DFT results

## Ti<sub>2</sub>AgZn<sub>3</sub> (P4/mmm)
r²SCAN results
unit cell volume (6 atoms): 92.70 Å³
volume per atom: 15.45 Å³

## fcc platinum
rSCAN results
unit cell volume: 61.41 Å³
number of atoms in the cell: 4

## CrB-type calcium monosilicide
PBE results
unit cell volume: 190.4 Å³
number of formula units Z: 4
volume per atom: 23.81 Å³

## L12 PtPd<sub>3</sub>
BEEF-vdW results
unit cell volume: 62.95 Å³
number of formula units Z: 1
volume per atom: 15.74 Å³

## Hf3SiC (Pm-3m)
AM05 results
unit cell volume (5 atoms): 83.37 Å³
volume per atom: 16.67 Å³

## TiW<sub>2</sub> (P-3m1)
MACE-MPA-0 (machine-learned potential) results
unit cell volume: 48.27 Å³
number of formula units Z: 1

## Na<sub>2</sub>CaZrF<sub>8</sub> (I-4)
PBE0 results
unit cell volume: 317.5 Å³
number of atoms in the cell: 24
volume per atom: 13.23 Å³

## AlGeTaO6 (No. 102)
r²SCAN results
unit cell volume: 179.3 Å³
number of atoms in the cell: 18

## RbMnF<sub>4</sub> (P4/mbm)
PBE results
unit cell volume (Z = 2): 204.5 Å³
volume per atom: 17.04 Å³

## silver thiophosphate (I-42m)
PET-MAD-S 1.6 (machine-learned potential) results
unit cell volume (Z = 2): 348.6 Å³

## In<sub>2</sub>C (P-3)
r²SCAN results
unit cell volume: 895.4 Å³
number of formula units Z: 14
volume per atom: 21.32 Å³

## NaAlPH (P6<sub>3</sub>mc)
LDA results
unit cell volume (8 atoms): 132.4 Å³